According to r2SCAN+U, MnHfO3 in R-3 has a vibrational contribution to the entropy at 50 K of 7.5 J/(mol K), a vibrational contribution to the entropy at 100 K of 27.0 J/(mol K), a vibrational contribution to the entropy at 200 K of 70.0 J/(mol K), a vibrational contribution to the entropy at 298 K of 106.0 J/(mol K), a vibrational contribution to the entropy at 600 K of 182.5 J/(mol K) and a vibrational contribution to the entropy at 1000 K of 244.0 J/(mol K).

According to DFT (r2SCAN), Mg8RhAu2 in C2/m has a convex hull distance ΔE_hull of 36 meV per atom, a cohesive energy of 2.76 eV atom⁻¹, a density of states at the Fermi level of 0.35 per eV per atom, a bare linear specific-heat coefficient γb of 9.0 mJ/(mol K²), a density ρ of 5.50 g/cm3 and a formation enthalpy with spin-orbit coupling of -0.407 eV atom⁻¹.

At the DFT-PBEsol level, MgTe in R3m shows a mean linear expansion coefficient α at room temperature of 4.123 ppm/K, a mode-averaged Grüneisen parameter at room temperature of 0.386, a Cp at room temperature of 47.06 J/(mol K) and an absolute entropy at 298.15 K of 77.24 J/(mol K). In the lab, MgTe (hexagonal, P63mc) shows a standard entropy of 74.5 J/(mol K) (298 K).

At the DFT (r2SCAN) level, HfZrTiNi4As4 in Pm shows a convex hull distance ΔE_hull of 14 meV per atom, a cohesive energy of 5.06 eV atom⁻¹, a density of states at the Fermi level of 0.18 per eV per atom, a bare linear specific-heat coefficient γb of 4.6 mJ/(mol K²), a density ρ of 8.35 g/cm3 and a formation enthalpy with spin-orbit coupling of -0.805 eV atom⁻¹.

According to r2SCAN+rVV10, Ba4PdPt in C2/m has a convex hull distance ΔE_hull of 4 meV per atom, a cohesive energy of 3.79 eV atom⁻¹, a density of states at the Fermi level of 0.45 per eV per atom, a bare linear specific-heat coefficient γb of 6.30 mJ/(mol K²), a density ρ of 5.25 g/cm3 and a formation enthalpy with spin-orbit coupling of -0.516 eV atom⁻¹.

At the a learned potential, harmonic, on a structure that the potential relaxed and DFT didn't level, AlB2-type VB2 (element: V) shows a first phononic band gap edge ratio from a machine-learned interatomic potential (upper/lower, 1 when there is no gap) of 1.41, a zero-point energy from a machine-learned potential of 101.2 meV per atom, a vibrational contribution to the entropy at T = 298 K (ML potential) of 30.6 J/(mol K), an average vibrational frequency of V from a machine-learning potential of 284 cm⁻¹ and a MLIP-predicted per-axis RMS thermal displacement of V atoms at 298 K of 0.048 Å. Experiment gives it a standard entropy of 30.12 J/(mol K) (298.15 K).

At the DFT (r2SCAN) level, V15Rh in Pm-3m shows a convex hull distance ΔE_hull of 0.0 meV per atom, a cohesive energy of 4.83 eV atom⁻¹, a density of states at the Fermi level of 1.35 per eV per atom, a bare linear specific-heat coefficient γb of 50.9 mJ/(mol K²) and a density ρ of 6.78 g/cm3.

At the a learned potential, harmonic, on a structure that the potential relaxed and DFT didn't level, In5Te6 in C2/m shows a first phononic band gap edge ratio from a machine-learned interatomic potential (upper/lower, 1 when there is no gap) of 1, a zero-point energy from a machine-learned potential of 16.5 meV per atom and a vibrational contribution to the entropy at T = 298 K (ML potential) of 530 J/(mol K).

At the PBEsol+DMFT at 600 K with a fixed double counting level, Zr6CoIn2 in P-62m shows a DMFT magnetic-ion character of the band-edge states (lesser of the two edge values, 0 if there is no gap or a broad band defines it) of 0.00 % and an electronic heat capacity coefficient by DMFT of 35.1 mJ/(mol K²).

At the DFT (r2SCAN) level, TaV4Ru5 in P4/mmm shows a convex hull distance ΔE_hull of 46 meV per atom, a cohesive energy of 6.13 eV atom⁻¹, a density of states at the Fermi level of 0.91 per eV per atom, a bare linear specific-heat coefficient γb of 21.4 mJ/(mol K²), a density ρ of 10.65 g/cm3 and a formation enthalpy with spin-orbit coupling of -0.321 eV atom⁻¹.

At the PBEsol+DMFT level, a (001)-oriented surface of LaPdGe2 in Cmcm (thickness t = 4.4 Å) shows a Sommerfeld constant of 6.792 mJ/(mol K²).

According to DFT (r2SCAN), Ca2CuAlO5 in Ima2 has a convex hull distance ΔE_hull of 45 meV per atom, a cohesive energy of 5.42 eV atom⁻¹, a density of states at the Fermi level of 0.03 per eV per atom, a bare linear specific-heat coefficient γb of 0.72 mJ/(mol K²) and a density ρ of 3.98 g/cm3.

At the r2SCAN+rVV10 level, non-crystalline (La2O3)0.329(HfO2)0.571(Sc2O3)0.1 (remark: a learned potential made the glass) shows a vibrational entropy S_vib at room temperature of 2.75 k_B per atom and a zero-point energy of 58.9 meV per atom.

At the DFT (r2SCAN) level, YMg2Sn3 in Cmmm shows a convex hull distance ΔE_hull of 84 meV per atom, a cohesive energy of 3.25 eV atom⁻¹, a density of states at the Fermi level of 0.39 per eV per atom, a bare linear specific-heat coefficient γb of 5.58 mJ/(mol K²), a density ρ of 5.64 g/cm3 and a formation enthalpy with spin-orbit coupling of -0.366 eV atom⁻¹.

At the r2SCAN, harmonic level, Lu6WBi2 in P-62m shows a band-edge frequency ratio f_upper/f_lower of the first phononic bandgap calculated with r2SCAN (1 if no gap exists) of 1.1, an E_ZPE (r2SCAN) of 17.9 meV per atom and a lattice vibrational entropy (r2SCAN, T = 298 K) of 414.0 J/(mol K).

At the DFT (r2SCAN) level, La2NiPtZn4 in Amm2 shows a convex hull distance ΔE_hull of 21 meV per atom, a cohesive energy of 3.59 eV atom⁻¹, a density of states at the Fermi level of 0.42 per eV per atom, a bare linear specific-heat coefficient γb of 8.00 mJ/(mol K²), a density ρ of 8.50 g/cm3 and a formation enthalpy with spin-orbit coupling of -0.574 eV atom⁻¹.

According to DFT (r2SCAN), Mg5Ru in C2/m has a convex hull distance ΔE_hull of 54 meV per atom, a cohesive energy of 2.48 eV atom⁻¹, a density of states at the Fermi level of 0.41 per eV per atom, a bare linear specific-heat coefficient γb of 5.88 mJ/(mol K²) and a density ρ of 3.19 g/cm3.

According to r2SCAN+rVV10, harmonic, Rb4O in Cmmm has a band-edge frequency ratio f_upper/f_lower of the first phononic bandgap calculated with r2SCAN (1 if no gap exists) of 1.54, an E_ZPE (r2SCAN) of 16.3 meV per atom and a lattice vibrational entropy (r2SCAN, T = 298 K) of 272.5 J/(mol K).

At the r2SCAN+rVV10 level, FeNbS5 in P2_1/m shows a heat capacity at constant volume (50 K) of 28.7 J/(mol K), a heat capacity at constant volume (100 K) of 79.1 J/(mol K), a heat capacity at constant volume (200 K) of 135.1 J/(mol K), a heat capacity at constant volume (298 K) of 154.0 J/(mol K), a heat capacity at constant volume (600 K) of 169.4 J/(mol K) and a heat capacity at constant volume (1000 K) of 172.9 J/(mol K).

According to PET-OMAD-S (machine-learned potential), rock-salt SnAs in Fm-3m (at 2 GPa) has a mean linear expansion coefficient α at room temperature of 14.75 ppm/K, a mode-averaged Grüneisen parameter at room temperature of 1.944, a Cp at room temperature of 49.86 J/(mol K) and an absolute entropy at 298.15 K of 85.22 J/(mol K).

According to DFT (r2SCAN), Ca5Ge3H in I4/mcm has a heat capacity at constant volume (50 K) of 65.7 J/(mol K), a heat capacity at constant volume (100 K) of 140.4 J/(mol K), a heat capacity at constant volume (200 K) of 183.6 J/(mol K), a heat capacity at constant volume (298 K) of 198.0 J/(mol K), a heat capacity at constant volume (600 K) of 215.1 J/(mol K) and a heat capacity at constant volume (1000 K) of 220.5 J/(mol K).

According to r2SCAN+rVV10, non-crystalline Si94N6 (ρ = 2.399 g/cm³) (remark: a learned potential made the glass) has a vibrational entropy S_vib at room temperature of 2.39 k_B per atom and a zero-point energy of 62.5 meV per atom.

At the DFT (r2SCAN) level, Tl3VO4 in Imm2 shows a vibrational contribution to the entropy at 50 K of 76.0 J/(mol K), a vibrational contribution to the entropy at 100 K of 145.6 J/(mol K), a vibrational contribution to the entropy at 200 K of 239.2 J/(mol K), a vibrational contribution to the entropy at 298 K of 302.4 J/(mol K), a vibrational contribution to the entropy at 600 K of 428.0 J/(mol K) and a vibrational contribution to the entropy at 1000 K of 526.4 J/(mol K).

According to a learned potential, harmonic, at constant volume, on a structure that the potential relaxed and DFT didn't, LaTaO4 in C2/c has a harmonic vibrational heat capacity at T = 298 K using a machine-learning force field (MLFF) of 115.2 J/(mol K).

According to DFT (r2SCAN), Co3Pd3Pt2 in Cmmm has a convex hull distance ΔE_hull of 33 meV per atom, a cohesive energy of 4.79 eV atom⁻¹, a density of states at the Fermi level of 0.58 per eV per atom, a bare linear specific-heat coefficient γb of 10.96 mJ/(mol K²), a density ρ of 13.32 g/cm3 and a formation enthalpy with spin-orbit coupling of -0.051 eV atom⁻¹.

According to PBEsol+DMFT, HoFe3BC in P63/mmc has a Sommerfeld constant of 29.298 mJ/(mol K²).

At the PET-OMAD-S (machine-learned potential) level, ordered In0.4Al0.6P in I-4m2 shows a lowest zone-center optical phonon frequency (negative if imaginary) of 54.62 cm⁻¹, a mean linear expansion coefficient α at room temperature of 2.612 ppm/K, a mode-averaged Grüneisen parameter at room temperature of 0.368, a Cp at room temperature of 43.14 J/(mol K) and an absolute entropy at 298.15 K of 53.92 J/(mol K).

According to DFT (r2SCAN), Ca4RhO6 in R-3c has a convex hull distance ΔE_hull of 15 meV per atom, a cohesive energy of 5.41 eV atom⁻¹, a density of states at the Fermi level of 0.11 per eV per atom, a bare linear specific-heat coefficient γb of 2.9 mJ/(mol K²) and a density ρ of 4.31 g/cm3.

At the DFT (r2SCAN) level, Ga2Al2N3P in Cmm2 shows a lowest zone-center optical phonon frequency (negative if imaginary) of 156.4 cm⁻¹, a mean linear expansion coefficient α at room temperature of 4.284 ppm/K, a mode-averaged Grüneisen parameter at room temperature of 0.873, a Cp at room temperature of 145.68 J/(mol K) and an absolute entropy at 298.15 K of 129.52 J/(mol K).

According to PBEsol+DMFT, Ba2Mn2FeCoP4 in C222 has a Sommerfeld constant of 23.24 mJ/(mol K²).

According to r2SCAN, harmonic, alpha-ZnP2O6 in C2/c has a band-edge frequency ratio f_upper/f_lower of the first phononic bandgap calculated with r2SCAN (1 if no gap exists) of 1.12, an E_ZPE (r2SCAN) of 96.7 meV per atom and a lattice vibrational entropy (r2SCAN, T = 298 K) of 140.4 J/(mol K).

According to r2SCAN, harmonic, cubic YOF in F-43m has a band-edge frequency ratio f_upper/f_lower of the first phononic bandgap calculated with r2SCAN (1 if no gap exists) of 1.08, an E_ZPE (r2SCAN) of 56.6 meV per atom and a lattice vibrational entropy (r2SCAN, T = 298 K) of 60.9 J/(mol K).